Simulation summary

InAlP2 (No. 122) by r²SCAN -> bulk modulus K 79 GPa
Zn4P6N12Se (I-43m), (100) surface, ending in 4 N over 2 Zn, from the bulk band edges by r²SCAN -> surface electron affinity 2.40 eV
InSn2Te4 (No. 122), (110)-oriented surface, 3.7 Å thin film by GGA-PBEsol -> density of states N(E) averaged over approximately EF ± 0.2 eV 0.692 states/eV per atom
jeppeite (K2Ti6O13) (No. 12) by r²SCAN -> highest polar longitudinal optical phonon frequency 955 cm-1